Task: estimate the r2SCAN shifted to the HSE06 gap result for FInO3Ra2 (P4/nmm, tetragonal).
Answer: onset of direct absorption at 1 per μm 3.91 eV, calculated onset above band gap 0.72 eV, onset of direct absorption at 10 per μm 4.52 eV, direct absorption at 589 nm 0.00 per μm and efficiency of an ideal solar cell 0.5 μm thick by direct absorption 0.1 %

Q: What does r2SCAN shifted to the HSE06 gap give for FGdO3Te (P21/m, monoclinic)?
A: The onset of direct absorption at 1 per μm is 4.60 eV, the calculated onset above band gap is 0.12 eV, the onset of direct absorption at 10 per μm is 5.46 eV, the direct absorption at 589 nm is 0.00 per μm and the efficiency of an ideal solar cell 0.5 μm thick by direct absorption is 0.0 %.